Computed values

Task: estimate the HSE06 result for CaCO3 (Ama2, #40).
Answer: unit cell volume 251.4 Å³, number of atoms in the cell 20 and volume per atom 12.57 Å³

Task: estimate the PET-OMat-S (machine-learned potential) result for Ga3Sb2N (Cc, #9).
Answer: conventional cell volume (24 atoms) 531.4 Å³

Task: estimate the PET-OMAD-S+D3(BJ) (machine-learned potential) result for Hf2ZrTiO8 (C2/m, #12).
Answer: conventional cell volume 282.1 Å³ and number of atoms in the cell 24

Q: What does r²SCAN give for AlSi2C2N (Cmc2_1, #36)?
A: The unit-cell volume is 249.1 Å³ and the number of formula units Z is 4.

Q: What does PBEsol give for Y4SeS3 (Cmmm, #65)?
A: The unit-cell volume (16 atoms) is 335.7 Å³.

Q: What does r²SCAN give for Ni7Pt5 (C2/m, #12)?
A: The cell volume (24 atoms) is 307.9 Å³ and the volume per atom is 12.83 Å³.

Q: What does BEEF-vdW give for Au6In2Sn (C2/m, #12)?
A: The unit cell volume (Z = 2) is 381.9 Å³.

Q: What does MACE-MPA-0 (machine-learned potential) give for TiNbAl6 (Cmme)?
A: The volume of the unit cell is 496.2 Å³, the number of formula units Z is 4 and the volume per atom is 15.51 Å³.

Task: estimate the r2SCAN+rVV10 result for Tl2ErCl5 (Pnma).
Answer: cell volume (32 atoms) 855.4 Å³

Task: estimate the PBEsol result for ZnTiI6 (R-3, #148).
Answer: volume of the unit cell (hexagonal axes, Z = 3) 772.1 Å³ and volume per atom 32.17 Å³

Q: What does rev-vdW-DF2 give for Sn3Sc6Te11Se (Cm, #8)?
A: The cell volume V is 1271 Å³ and the number of formula units Z is 2.

Q: What does r²SCAN give for PbGe (F-43m)?
A: The unit cell volume is 253.8 Å³, the number of atoms in the cell is 8 and the volume per atom is 31.73 Å³.

Task: estimate the PBEsol result for TaMo2 (Cmcm, #63).
Answer: unit cell volume 192.0 Å³ and number of formula units Z 4

Q: What does r2SCAN+rVV10 give for LaPO4 (P6_222, #180)?
A: The volume of the conventional unit cell (Z = 3) is 290.2 Å³ and the volume per atom is 16.12 Å³.

Q: What does PBEsol give for InGaBi2 (Pmm2)?
A: The volume of the conventional unit cell (4 atoms) is 107.4 Å³.

Q: What does HSE06 give for Ti2V2CN (Imm2, #44)?
A: The unit cell volume (Z = 2) is 141.3 Å³.

Task: estimate the r2SCAN+rVV10 result for BaCoSb2 (Cmcm).
Answer: volume of the conventional unit cell 416.3 Å³ and number of atoms in the cell 16

Q: What does PBEsol give for Ge5S2Se3 (Immm, #71)?
A: The cell volume is 408.8 Å³ and the number of atoms in the cell is 20.

Task: estimate the PBE result for NbTi3Al4 (P4/mmm).
Answer: unit cell volume (Z = 1) 131.0 Å³ and volume per atom 16.37 Å³

Q: What does r2SCAN+U give for Mn2SnO6 (P-31m, #162)?
A: The unit cell volume (Z = 1) is 90.54 Å³.

Q: What does r²SCAN give for ScGa2Y3N6 (C2/m)?
A: The conventional cell volume is 297.8 Å³ and the number of formula units Z is 2.

Q: What does r2SCAN+rVV10 give for C3H9ClN4O7 (P-1)?
A: The unit cell volume is 457.4 Å³ and the number of formula units Z is 2.

Task: estimate the r²SCAN result for Li3Pd (Pm-3n).
Answer: unit cell volume (Z = 2) 117.4 Å³

Q: What does SCAN+rVV10 give for Hf3Te (Pm-3n)?
A: The conventional cell volume is 164.9 Å³ and the number of formula units Z is 2.

Task: estimate the vdW-DF2 result for ThOSe (P4/nmm, #129).
Answer: volume of the conventional unit cell (Z = 2) 125.0 Å³

Q: What does r²SCAN give for BaSrC4 (C2, #5)?
A: The volume of the unit cell is 254.9 Å³ and the number of formula units Z is 2.

Task: estimate the SevenNet-l3i5 (machine-learned potential) result for CaPdAlSi2 (I-4m2).
Answer: unit cell volume 178.3 Å³ and number of formula units Z 2

Task: estimate the HSE06 result for TaMoSi (Fmmm).
Answer: volume of the conventional unit cell 362.5 Å³, number of atoms in the cell 24 and volume per atom 15.11 Å³

Q: What does PET-OMat-S (machine-learned potential) give for BaHfSb2 (R-3m, #166)?
A: The volume of the conventional unit cell (hexagonal axes) is 390.8 Å³ and the number of formula units Z is 3.

Task: estimate the r²SCAN result for Ce3Mn4Pb4 (Immm, #71).
Answer: cell volume (Z = 2) 559.2 Å³

Task: estimate the HSE06 result for Ge5S6 (F-43m, #216).
Answer: volume of the unit cell 1207 Å³ and number of atoms in the cell 44

Q: What does r²SCAN give for Rh3Au2In8 (Cmmm, #65)?
A: The unit cell volume is 538.5 Å³, the number of atoms in the cell is 26 and the volume per atom is 20.71 Å³.